compound & space group & system & method & remark & result \\
\hline
Te1.111Si1.889N4 & P6_3/m & random substitutional alloy & DFT-r2SCAN & The cell didn't keep the structure that is given, since its atoms moved up to 1.8 Å from their sites, so its values are those of a distorted form & mixing energy 148.2 meV atom⁻¹; mixing enthalpy interaction parameter 1.483 eV per shared site; volumetric mass density 4.68 g/cm3; V/V_Vegard − 1 0.8 % \\
ReBa2O5 & Pnma & - & DFT-r2SCAN & - & average Bader charge of Ba 1.61 e; average Bader charge of Re 2.79 e; average Bader charge of O -1.20 e \\
AuPd2Ca5 & I4/mcm & - & DFT-r2SCAN & - & maximum ρλ over the transport axes 26.2 ×10⁻¹⁶ Ω m² \\
Mn3C6N8S3 & P-6 & - & r²SCAN+U+rVV10 & - & energy lowering from the most stable collinear to a non-collinear spin structure 7.5 meV per magnetic atom; non-collinear energy gain ΔE at fixed cell and atomic positions 7.9 meV per magnetic atom; noncoplanar stabilization energy relative to the most stable coplanar or collinear spin configuration 0.0 meV per magnetic atom; stabilization energy of the most stable spin configuration found, collinear or not, relative to the trial's own configuration 7.5 meV per magnetic atom; spin-spin angle θ_ij of the nearest noncollinear pair 120 degrees; net magnetization per magnetic atom after relaxation of the spin directions 0.00 μB \\
Pt6VMg & P4/mmm & - & r²SCAN + spin-orbit coupling & - & V orbital magnetic moment (spin quantization axis along c) 0.066 μB; m_orb(V) for M ∥ a 0.052 μB \\
MgPdCu & Cm & - & DFT-r2SCAN & - & R at λ = 450 nm 55 %; R at λ = 550 nm 62 %; R at λ = 633 nm 66 %; R at λ = 650 nm 67 % \\
Sc5Si2Bi2 & Cmce & - & DFT-r2SCAN & - & nearest-neighbour bond length d(Sc–Si) 2.76 Å; nearest-neighbour bond length d(Sc–Bi) 3.00 Å \\
CsOH·2H2O(100) & Pca2_1 & outermost layer OH, subsurface H and OH & DFT-r2SCAN & - & occupied surface-state energy referenced to the valence band top 0.41 eV; isotropic part of the surface stress tensor (positive for tension) -0.1 N/m \\
C22H24CoN4O8 & P-1 & - & r²SCAN+rVV10 & - & bulk modulus B_0 21 GPa \\
PdLiK2F6 & I4/mmm & - & DFT-r2SCAN & - & enthalpy of formation -2.52 eV per atom \\
AgLuSe2 & P2/m & - & PET-OMat-S (machine-learned potential) & without LO-TO splitting & ω_max(Γ) 193 1/cm \\
Ir2PuSi2(100) & P4/nmm & outermost layer Ir2PuSi2, subsurface Ir2PuSi2 & DFT-r2SCAN & - & E_surf 1.76 J/m2 \\
YAB (YAl3(BO3)4) & R32 & - & r²SCAN+D4, Reuss's bound, as under hydrostatic pressure & - & bulk modulus B_0 199 GPa \\
yttrium hafnate pyrochlore & - & n-type carriers & HSE06 + spin-orbit coupling & - & Seebeck coefficient at 600 K and a carrier concentration of 1e+18 cm⁻³ -528 μV/K; Seebeck coefficient at 600 K and a carrier concentration of 1e+19 cm⁻³ -332 μV/K; Seebeck coefficient at 600 K and a carrier concentration of 1e+20 cm⁻³ -152 μV/K; Seebeck coefficient at 600 K and a carrier concentration of 1e+21 cm⁻³ -42 μV/K \\
MgIr5Al4 & P4/mmm & - & DFT-r2SCAN & - & average Bader charge of Mg 1.62 e; average Bader charge of Ir -2.15 e; average Bader charge of Al 2.28 e \\
CaBa2O3 & C2/c & - & DFT-PBEsol & - & volume 19.8 Å3/atom \\
La6SiP4 & Cmcm & - & r²SCAN+rVV10 & - & average QTAIM atomic volume of La 24.9 Å³; average QTAIM atomic volume of Si 40.7 Å³; average QTAIM atomic volume of P 32.4 Å³ \\
YRbS2 & R-3m & p-type transport & r²SCAN + spin-orbit coupling & - & Seebeck coefficient at 900 K and a carrier concentration of 1e+18 cm⁻³ 731 μV/K; Seebeck coefficient at 900 K and a carrier concentration of 1e+19 cm⁻³ 533 μV/K; Seebeck coefficient at 900 K and a carrier concentration of 1e+20 cm⁻³ 339 μV/K; Seebeck coefficient at 900 K and a carrier concentration of 1e+21 cm⁻³ 170 μV/K \\
PuU2Rb2Te6 & C2/m & - & r²SCAN+rVV10 & - & enthalpy of formation -1.25 eV per atom \\
La4Ge2SSe & Imma & Imma order with 62% unlike pairs & DFT-PBEsol & - & bulk modulus B_0 68 GPa \\
CaSr5O6(10-1) & C2/m & outermost layer CaSr5O6, subsurface CaSr5O6, from the bulk band edges & DFT-r2SCAN & - & VBM depth below vacuum 4.02 eV \\
2H-niobium disulfide & - & +1.5% uniaxial strain along [1-100] & rSCAN & - & electronic density of states near the Fermi level (within about 0.2 eV) 0.905 states/eV per atom \\
SrWGaO5 & C2/c & (010) surface, 9.1 Å film & DFT-r2SCAN & - & VBM depth below vacuum 5.78 eV \\
GdNaSe2 & R-3m & - & PBEsol0 & - & magnetization M 1.75 μB per atom \\